| Compound | Space group | Method | Result |
|---|---|---|---|
| Sr2ThF8 | I4/mmm | r2SCAN | m* of holes parallel to the (001) plane 7.9 m₀; hole mass parallel to the c-axis 4.6 m₀ |
| CuTe₂I | No. 14 | r2SCAN+rVV10 | m*_h,b 1.1 m₀; hole effective mass at 15° from [101] 1.6 m₀; hole effective mass at 9° from [101̄] 2.1 m₀ |
| Cs₂Ca₃(SO₄)₄ | No. 14 | r2SCAN | m*_h,b 13 m₀; hole effective mass along a* 14 m₀ |
| Cd₃BeS₄ | No. 121 | r2SCAN | m* of holes parallel to the (001) plane 0.89 m₀; hole mass parallel to the c-axis 0.83 m₀ |